| compound | space group | case | method | result |
|---|---|---|---|---|
| (001)-oriented CsAlTe2 surface | C2/c | 11.9 Å thick layer | HSE06 | surface formation energy 0.30 J m⁻² |
| NiCu2Sn4 | R-3m | - | PBEsol | volume 19.1 Å³/atom |
| K3AuH4 | Pmmn | - | r²SCAN | calculated direct band gap 2.62 eV; calculated SOC-corrected band gap 2.50 eV |
| Ti2RhPt9 | P4/mmm | - | r²SCAN | Ti–Pt nearest-neighbor distance 2.69 Å; Pt–Pt nearest-neighbor distance 2.75 Å; Rh–Pt nearest-neighbor distance 2.77 Å |